Rb₂Nb₃Cl₉ in C2/m by derived from HSE06, and from the study of self-trapping (r2SCAN, with the carrier's self-interaction removed), with any spin-orbit correction -> theoretical energy gap, corrected for any spin-orbit coupling, minus the depth of the self-trapped electron state below the CBM 0.76 eV